Computed values

* antifluorite Li2S in Fm-3m: r²SCAN cell volume (12 atoms) 184.2 Å³
* rhombohedral Sc5N4 in R-3m: rVV10 cell volume (hexagonal axes) 355.1 Å³, number of formula units Z 3
* LaLuTa2O8 in P2: BLYP cell volume (12 atoms) 165.0 Å³, volume per atom 13.75 Å³
* monoclinic Sc2SnTe4 in C2/m: r²SCAN cell volume (14 atoms) 454.3 Å³
* NpPd2Si2 in I4/mmm: PBEsol (remark: not the ground state) cell volume 165.1 Å³, number of formula units Z 2, volume per atom 16.51 Å³
* trigonal Lu2O2S in P-3m1: r²SCAN cell volume (5 atoms) 76.80 Å³
* rhombohedral NaLi5O6 in R32: HSE06 cell volume (hexagonal axes, 36 atoms) 331.8 Å³
* SbAsSe4 in Cm: r²SCAN+rVV10 cell volume (12 atoms) 305.3 Å³